According to r²SCAN+U, Sm2MnTiO6 [No. 14] has a volume of the conventional unit cell (Z = 2) of 243.4 Å³.
At the r²SCAN+D3(BJ) level, tellurium disulfide [No. 166] shows a volume of the conventional unit cell (hexagonal axes) of 222.9 Å³ and a number of atoms in the cell of 9.
At the DFT-r2SCAN level, Cu2ZrTeS2 [No. 12] shows a volume of the conventional unit cell of 508.3 Å³ and a number of formula units Z of 4.
At the MS2 level, InAl2NP2 [I-4m2] shows a volume of the conventional unit cell (Z = 2) of 212.8 Å³ and a volume per atom of 17.73 Å³.
At the rev-vdW-DF2 level, Cs2PoI6 [No. 225] shows a volume of the conventional unit cell (Z = 4) of 1639 Å³.
At the DFT-PBEsol level, FeGeSi [No. 69] shows a volume of the conventional unit cell of 309.1 Å³ and a number of formula units Z of 8.
According to DFT-r2SCAN, WSi31 [No. 8] has a volume of the conventional unit cell (64 atoms) of 1302 Å³.
According to DFT-r2SCAN, orthorhombic terbium manganite has a volume of the conventional unit cell (20 atoms) of 226.8 Å³.